First-principles data

When vaterite-type ErBO3 in C2/c is calculated with the Bethe-Salpeter equation for an X-ray absorption spectrum (on r²SCAN's bands), the O K-edge XANES first-peak cross section (BSE) is 1.61 Mb. We ran the Bethe-Salpeter equation for an X-ray absorption spectrum (on r²SCAN's bands) on OF2 in Aea2 and found that its O K-edge XANES first-peak cross section (BSE) is 10.45 Mb.